Calculated properties

r2SCAN predicts that intermetallic NiPd₅Al₆ in Immm has a reflection dip wavelength λ_dip of 520 nm and a reflectance R(λ_dip) of 24 %.

r2SCAN predicts that Cs3 P1 S3 in R3m (-1.5% uniaxial strain parallel to [11̄00]) (remark: without LO-TO splitting) has a top zone-centre optical mode of 447 cm⁻¹.

LDA gives intermetallic NiIn in P6₃/mmc a volume of 16.6 Å3/atom.

r2SCAN predicts that a (010)-oriented surface of scandium nickel silicide Sc₃NiSi₃ in C2/m (top layer Sc₃NiSi₃, then Sc₃NiSi₃) has an outward displacement of the outermost Sc atoms relative to the slab centre of -0.05 angstrom and an outward displacement of the outermost Ni atoms relative to the slab centre of -0.21 angstrom.